Computed values

compound & symmetry & functional & result \\
\hline
FeCo$_6$Ge$_3$(10$\bar{1}$) slab & P2$_1$/m, monoclinic & DFT-r2SCAN & WF 4.61 eV \\
AgF (silver fluoride) & Pmmn, orthorhombic & DFT-r2SCAN & interband absorption edge 1.64 eV; absorptance averaged over the solar spectrum in the opaque limit 86 %; T$_{vis}$ of a 10 nm film 80 %; width of the energy range where the principal components of Re ε differ in sign 0.00 eV; mean interband ε″ (800–2500 nm) 0.13 \\